r2SCAN gives CaPt3Al5 in Cmcm a Fermi-level density of states g(E_F) in the presence of SOC of 0.35 per eV per atom and a cohesive energy E_c including the spin-orbit interaction of 4.88 eV per atom. r2SCAN gives Au6GaSb2 in C2/m a Fermi-level density of states g(E_F) in the presence of SOC of 0.35 per eV per atom.